Computed values

formula	symmetry	method	remark	result
MoPO4	Pnma	r²SCAN	-	unit cell volume (Z = 8) 531.4 Å³
Co4AlSi3Ge4	I-42m	vdW-DF3-opt2	-	volume of the conventional unit cell 334.9 Å³; number of formula units Z 2; volume per atom 13.96 Å³
HfVO4	P2_1/c	GGA-PBEsol	-	volume of the conventional unit cell (24 atoms) 246.0 Å³
MgHf	R-3m	DFT-LDA	-	volume of the conventional unit cell (hexagonal axes) 122.9 Å³; number of formula units Z 3
TiV2	Fd-3m	GGA-PBEsol	-	unit cell volume 346.0 Å³; number of atoms in the cell 24
MnFe	P4/mmm	MEAM (force field)	-	cell volume V (Z = 1) 24.16 Å³; volume per atom 12.08 Å³
In17NbSe27	P1	r²SCAN	-	unit cell volume (45 atoms) 1224 Å³; volume per atom 27.19 Å³
Li2GeSSe2	Cmc2_1	HISS	-	volume of the conventional unit cell 537.7 Å³; number of formula units Z 4
Ti3Mo3Ge2Si	P-62m	HSE	-	unit cell volume 137.1 Å³; number of atoms in the cell 9
rocksalt BaO	-	r²SCAN	-	volume of the conventional unit cell (Z = 4) 170.5 Å³
Ru3PtAl4	R-3m	GGA-PBEsol	-	unit cell volume (hexagonal axes) 319.1 Å³; number of formula units Z 3; volume per atom 13.30 Å³
Ba2Hf2Ge3O12	I4_1/acd	r²SCAN	-	unit cell volume (Z = 8) 2222 Å³; volume per atom 14.62 Å³
CaSb2TiO6	R3	MACE-MPA-0 (machine-learned potential)	-	volume of the unit cell (hexagonal axes, Z = 3) 468.5 Å³
Er3Au3Sb4	I-43d	r²SCAN	-	unit cell volume (40 atoms) 950.4 Å³
FrRuCl6	R-3	MS-PBEl	not the ground state	unit cell volume (hexagonal axes, 24 atoms) 876.0 Å³
Pb4SnSTe4	R-3m	PET-OMAD-S (machine-learned potential)	-	cell volume V (hexagonal axes, Z = 3) 939.2 Å³